Task: estimate the r2SCAN+SOC result for Au2AgLa (I4/mmm, tetragonal).
Answer: unit cell volume 179.9 Å³ and number of formula units Z 2

Task: estimate the DFT-PBEsol result for Ti4PN2S (P-6m2).
Answer: unit cell volume 94.32 Å³ and number of formula units Z 1

Task: estimate the DFT-r2SCAN result for InPb2CsO6 (C2/m, monoclinic).
Answer: unit cell volume 415.2 Å³ and number of atoms in the cell 20

Q: What does DFT-PBEsol give for Fe4Co6MnPd5 (P-1)?
A: The unit cell volume is 196.3 Å³, the number of atoms in the cell is 16 and the volume per atom is 12.27 Å³.

Task: estimate the r2SCAN+rVV10 result for Rb3Hg2Br5Cl2 (I4/mmm).
Answer: unit cell volume (24 atoms) 821.3 Å³ and volume per atom 34.22 Å³

Q: What does rev-vdW-DF2 give for Zr2SeTe3 (P3m1, trigonal)?
A: The unit cell volume (6 atoms) is 175.3 Å³ and the volume per atom is 29.22 Å³.

Q: What does DFT-r2SCAN give for PtFe (I41/amd, tetragonal)?
A: The unit cell volume is 111.8 Å³ and the number of atoms in the cell is 8.

Task: estimate the TM result for Al3NiIr2Ti3 (P-62m, hexagonal).
Answer: unit cell volume (Z = 1) 131.0 Å³ and volume per atom 14.55 Å³

Q: What does r2SCAN+D3(BJ) give for C3H3BrN2S3 (P21/m, monoclinic)?
A: The unit cell volume (24 atoms) is 390.8 Å³.

Q: What does DFT-PBEsol give for HfZrSi2O8 (I-4m2)?
A: The unit cell volume is 259.6 Å³, the number of formula units Z is 2 and the volume per atom is 10.82 Å³.

Task: estimate the PBE+U result for BaSrNiO3 (C2/c).
Answer: unit cell volume (48 atoms) 790.1 Å³

Task: estimate the DFT-PBEsol result for Mo2NbN3 (P-6).
Answer: unit cell volume (6 atoms) 64.91 Å³

Task: estimate the DFT-PBE result for TiC (P-6m2, hexagonal).
Answer: unit cell volume 21.62 Å³, number of formula units Z 1 and volume per atom 10.81 Å³

Q: What does DFT-r2SCAN give for PtCo3N (Pm-3m, cubic)?
A: The unit cell volume is 54.41 Å³ and the number of atoms in the cell is 5.

Q: What does r2SCAN+rVV10 give for Sn2Ge2Se3Te (Pm, monoclinic)?
A: The unit cell volume is 215.7 Å³, the number of formula units Z is 1 and the volume per atom is 26.96 Å³.

Task: estimate the DFT-r2SCAN result for Al4CuPtCa2 (Amm2, orthorhombic).
Answer: unit cell volume (16 atoms) 312.1 Å³ and volume per atom 19.51 Å³

Q: What does PET-MAD-S 1.6 (machine-learned potential) give for In3AgSb3 (I4mm, tetragonal) (remark: doubtful: it relaxed to a cell whose proportions differ from the given one's by over 8%)?
A: The unit cell volume is 357.2 Å³ and the number of atoms in the cell is 14.

Task: estimate the DFT-r2SCAN result for Zn6Ni7Ge2 (Fd-3m, cubic).
Answer: unit cell volume 1468 Å³ and number of atoms in the cell 120

Task: estimate the DFT (LDA) result for Pt4Hf3ScGe4 (P-43m, cubic).
Answer: unit cell volume 223.3 Å³, number of atoms in the cell 12 and volume per atom 18.61 Å³

Q: What does r2SCAN+rVV10 give for Bi2TlRh3 (P6/mmm, hexagonal)?
A: The unit cell volume (6 atoms) is 125.5 Å³.

Task: estimate the DFT-r2SCAN result for ZnCo (P4/nmm, tetragonal).
Answer: unit cell volume (Z = 2) 48.88 Å³

Task: estimate the DFT-r2SCAN result for SnNiHf (P42/mmc, tetragonal).
Answer: unit cell volume 228.7 Å³, number of formula units Z 4 and volume per atom 19.06 Å³

Task: estimate the DFT-PBE result for Sn2YKO6 (P4/mmm, tetragonal).
Answer: unit cell volume 135.0 Å³ and number of formula units Z 1

Q: What does SevenNet-0 (machine-learned potential) give for PtMgH4 (Immm, orthorhombic) (remark: doubtful: it relaxed to a cell whose proportions differ from the given one's by over 8%)?
A: The unit cell volume is 136.0 Å³, the number of formula units Z is 2 and the volume per atom is 11.33 Å³.